compound; space group; theory; result
Na12Sr4Cd4GeTe12; I23; r2SCAN meta-GGA; "volume of the unit cell 2078 Å³; number of formula units Z 2; volume per atom 31.48 Å³"
In2Ga3P4Sb; Cm; r2SCAN meta-GGA; "volume of the unit cell 477.2 Å³; number of formula units Z 2"
Ru4IrCu3Al6; Amm2; PET-MAD-S 1.6 (machine-learned potential); volume of the unit cell (28 atoms) 367.5 Å³
NiPt2I9; P321; MACE-MPA-0 (machine-learned potential); "volume of the unit cell 404.2 Å³; number of formula units Z 1"
CsAg2Br3; Immm; MS1; "volume of the unit cell 402.5 Å³; number of atoms in the cell 12; volume per atom 33.54 Å³"
A15 Cr3Si; -; r2SCAN meta-GGA; volume of the unit cell (Z = 2) 89.91 Å³
Sn; Pm-3m; DFT (PBEsol); volume of the unit cell (1 atom) 27.92 Å³
YZr3; Pm-3m; DFT (PBE); "volume of the unit cell (Z = 1) 99.51 Å³; volume per atom 24.88 Å³"
V2Mo2Ge3Si5; Amm2; AM05; "volume of the unit cell 322.6 Å³; number of formula units Z 2; volume per atom 13.44 Å³"
Ge2Ga2S5; P-3m1; rev-vdW-DF2; "volume of the unit cell (Z = 1) 173.5 Å³; volume per atom 19.27 Å³"
SiHfO4; P4/nbm; DFT (PBEsol); volume of the unit cell (Z = 2) 113.8 Å³
Ba2CdS3; Pnma; PET-OMat-S (machine-learned potential); "volume of the unit cell (24 atoms) 702.3 Å³; volume per atom 29.26 Å³"